[r2SCAN+U+rVV10] Tl2SrCrCl6 in P-1: magnetic moment = 0.40 Bohr magnetons per atom
[r²SCAN] full-Heusler Fe2CrGa: magnetic moment = 0.00 Bohr magnetons per atom [experiment: saturation moment per atom = 0.65 μB (L2_1)]